First-principles data

crystal  symmetry  system  theory  result
ZrRhPdSn  F4̄3m, cubic  119Sn nuclear gamma resonance (NGR) spectrum  r2SCAN meta-GGA  tin isomer shift referenced to SnO₂ or CaSnO₃ 1.34 mm/s; Sn quadrupole splitting 0.00 mm/s
Y(SeH)Se  Pmn21  -  r2SCAN+rVV10 shifted to the HSE06 gap  refractive index along the a axis at 589 nm 2.44; nb(589 nm) 2.32; refractive index nc at 589 nm 2.59
VRh  Cmmm  -  HISS  calculated energy gap 0.00 eV
K₃AcNb₂O₈  P3̄m1, trigonal  -  r2SCAN meta-GGA  in-plane (ab) electron effective mass 0.53 mₑ; electron effective mass along c 0.72 mₑ